Computed values

Calculations on the Mössbauer hyperfine parameters of 193Ir in CaLaMg₄Ir₂ [Amm2, no. 38] with r²SCAN yield an average Mössbauer isomer shift (IS) referenced to iridium metal of 1.73 mm/s. Calculations on the Mössbauer hyperfine parameters of 193Ir in FeIr₃ [Pmmm, no. 47] with r²SCAN yield an average Mössbauer isomer shift (IS) referenced to iridium metal of 0.31 mm/s. With r²SCAN, we obtain for the 193Ir Mössbauer spectrum of Cr5Ir6Al [Immm] an average Mössbauer isomer shift (IS) referenced to iridium metal of 0.82 mm/s. Calculations on the Mössbauer hyperfine parameters of 193Ir in HfIr₆Zn₅ [Cmmm, no. 65] with r²SCAN yield an average Mössbauer isomer shift (IS) referenced to iridium metal of -0.79 mm/s. With r²SCAN, we obtain for the 193Ir Mössbauer spectrum of V2MnNiIr2Al2 [P-4m2] an average Mössbauer isomer shift (IS) referenced to iridium metal of 1.18 mm/s. Calculations on the Mössbauer hyperfine parameters of 193Ir in Ca₂Ir₂In₃Ge [Cm, no. 8] with r²SCAN yield an average Mössbauer isomer shift (IS) referenced to iridium metal of 0.26 mm/s. With r²SCAN, we obtain for the Mössbauer hyperfine parameters of 193Ir in Ti₂TaIr₃ [Pmma, no. 51] an average Mössbauer isomer shift (IS) referenced to iridium metal of 1.21 mm/s. Calculations on the 193Ir Mössbauer spectrum of Mg2FeIr5Si2 [P4/mbm] with r²SCAN yield an average Mössbauer isomer shift (IS) referenced to iridium metal of -0.23 mm/s. With r²SCAN, we obtain for the Mössbauer hyperfine parameters of 193Ir in La₂CuIrO₆ [P2₁/m, no. 11] an average Mössbauer isomer shift (IS) referenced to iridium metal of -1.22 mm/s. Calculations on the Mössbauer hyperfine parameters of 193Ir in La₂Ir₇Al₁₂ [P6̄, no. 174] with r²SCAN yield an average Mössbauer isomer shift (IS) referenced to iridium metal of 0.50 mm/s. Calculations on the Mössbauer hyperfine parameters of 193Ir in Sc₃HfIr₂ [Pmc2₁, no. 26] with r²SCAN yield an average Mössbauer isomer shift (IS) referenced to iridium metal of 2.63 mm/s. With r²SCAN, we obtain for the 193Ir Mössbauer spectrum of CaIr2ZnSi [P4/nmm] an average Mössbauer isomer shift (IS) referenced to iridium metal of 0.71 mm/s. With r²SCAN, we obtain for the Mössbauer hyperfine parameters of 193Ir in Fe₂Ni₃Ir₅ [C2/m, no. 12] an average Mössbauer isomer shift (IS) referenced to iridium metal of 0.67 mm/s. With r²SCAN, we obtain for the Mössbauer hyperfine parameters of 193Ir in Hf₂Ir₃Al₉ [Cmcm, no. 63] an average Mössbauer isomer shift (IS) referenced to iridium metal of 0.41 mm/s.